formula	space group	method	zero-frequency electronic refractive index	high-frequency relative permittivity	n at 589 nm	long-wavelength birefringence	birefringence (λ = 589 nm)	Abbe number (ν<sub>d</sub>)
TlHF2	I4/mcm	r2SCAN shifted to the HSE06 gap	1.76	3.09	1.79	0.032	0.040	29
C<sub>3</sub>H<sub>7</sub>N<sub>2</sub>O<sub>4</sub>PS	P2<sub>1</sub>/c	r2SCAN+rVV10 shifted to the HSE06 gap	1.66	2.77	1.69	0.247	0.276	31